Task: estimate the r²SCAN result for B2 CoAl (Pm-3m).
Answer: unit cell volume (2 atoms) 22.45 Å³ and volume per atom 11.23 Å³

Q: What does r²SCAN give for Al3Cu2 (P-3m1)?
A: The unit cell volume (Z = 1) is 72.58 Å³.

Q: What does r²SCAN give for strontium gallate (SrGa2O4) (Pnma)?
A: The unit cell volume (Z = 4) is 309.7 Å³.

Task: estimate the PBEsol result for Ba4Te3S (Pm-3m).
Answer: unit cell volume 316.5 Å³ and number of atoms in the cell 8

Task: estimate the optB88-vdW result for Au2Zr (I4/mmm).
Answer: unit cell volume (6 atoms) 114.2 Å³

Q: What does r²SCAN give for BiTi2 (I41/acd)?
A: The unit cell volume (48 atoms) is 1022 Å³.

Q: What does r2SCAN+rVV10 give for BiLaCa (I4/mmm)?
A: The unit cell volume (12 atoms) is 398.5 Å³.

Task: estimate the r2SCAN+rVV10 result for Mg3LiS2Br3 (P3m1).
Answer: unit cell volume (9 atoms) 195.2 Å³ and volume per atom 21.69 Å³

Q: What does r²SCAN give for Pd3TiPt4Si2Ge2 (I4mm)?
A: The unit cell volume is 374.7 Å³ and the number of formula units Z is 2.

Q: What does SG4 give for W3RuO8 (Immm)?
A: The unit cell volume (Z = 2) is 262.3 Å³ and the volume per atom is 10.93 Å³.

Task: estimate the r²SCAN result for Ti2S (P63/mmc).
Answer: unit cell volume (6 atoms) 96.35 Å³

Q: What does MS2 give for PbHfN2 (P4/nmm)?
A: The unit cell volume (8 atoms) is 127.1 Å³.